Calculated properties

1. Ca3Fe2Si4O14 in C2/c: r²SCAN+U mh* along c 1.3 m0, b-axis hole mass mh,b 19 m0, hole effective mass perpendicular to the bc plane 22 m0